Simulation summary

| Formula | Space group | Case | Theory | Work function [eV] |
|---|---|---|---|---|
| orthorhombic Mo5 Ta3(001) surface | Immm | terminated by TaMo over TaMo and Mo | r2SCAN meta-GGA | 4.70 |
| rhombohedral Na5 Pd2 Tl5(01-12) surface | R-3m | - | r2SCAN meta-GGA | 2.66 |
| hexagonal Mg5 Pd2(10-10) surface | P63/mmc | terminated by 2 Mg over Mg | r2SCAN meta-GGA | 3.42 |
| rhombohedral Ni2 Sc1 Sn2 Ti1(10-11) surface | R3m | terminated by a half layer of Ni over Sc | r2SCAN meta-GGA | 3.18 |
| cubic Fe1 Ti1(111) surface | Pm-3m | terminated by Fe over Ti | r2SCAN meta-GGA | 4.11 |
| monoclinic Ba3 Ga4 Si2(100) surface | C2/m | terminated by a half layer of Ba over Ga and Si | r2SCAN meta-GGA | 2.46 |
| hexagonal Al3 Co2 Cu1 Zr3(10-10) surface | P-62m | terminated by a half layer of ZrCuAl over Al | r2SCAN meta-GGA | 4.12 |
| Nb3Ir | Pm-3n | (100) surface, ending in half a plane of Nb over Nb2Ir | r2SCAN meta-GGA | 4.10 |